Formula, Symmetry, Functional, Remark, Formation energy [eV per atom], observed
Sc₂FeCu, P4/mmm, r²SCAN, -, -0.09, -
LiZr₈CoPd₈Pb₈, P-42m, r²SCAN, -, -0.54, -
Bi₂Cu₂O₂SeS, P4mm, r²SCAN, -, -0.74, -
NbCo2Ag, Pm-3m, DFT-LDA, doubtful: it includes the strain energy of another functional's geometry, 0.08, -
ZrNi5As, P4/mmm, r²SCAN+rVV10, -, -0.33, -
SmBiO4, C2/c, r²SCAN, -, -2.17, -
NbWO₅, Amm2, HSE, doubtful: it includes the strain energy of another functional's geometry, -2.32, -
CaB₂C₄, Amm2, r²SCAN, -, -0.32, -
CdMg₃O₄, Pmm2, HSE, -, -2.29, -
Zr₃Sb, I-4, revTPSS, -, -0.53, -
Y₂Cu₃Zn, Cm, optPBE-vdW, doubtful: it includes the strain energy of another functional's geometry, -0.33, -
neodymium monotelluride, Fm-3m, r²SCAN, -, -1.67, formation enthalpy = -72 kcal/mol (298 K)